| Crystal | Space group | Functional | Result |
|---|---|---|---|
| orthorhombic Bi2O2(TeO3) | Aem2 | r2SCAN+rVV10 | exfoliation energy 39.0 meV/Å²; exfoliation energy 55 meV/atom; layer ionisation energy 5.70 eV; layer electron affinity 2.41 eV |
| trigonal intermetallic La6Co2Ni | P-31m | r2SCAN+rVV10 | exfoliation energy 56.8 meV/Å²; exfoliation energy 264 meV/atom; exfoliation energy from a better stacking 62.2 meV/Å²; layer states at Fermi level 0.91 per eV per atom; layer work function 2.75 eV |
| tetragonal Ni5SbTe2 | I4/mmm | r2SCAN+rVV10 | exfoliation energy 30.9 meV/Å²; exfoliation energy 55 meV/atom; layer states at Fermi level 0.58 per eV per atom; layer work function 4.36 eV; layer thickness between outermost nuclei 6.71 Å |
| Sr2IrZn | R3m | r2SCAN+rVV10 | exfoliation energy 36.2 meV/Å²; exfoliation energy without the dispersion term 28.3 meV/Å² |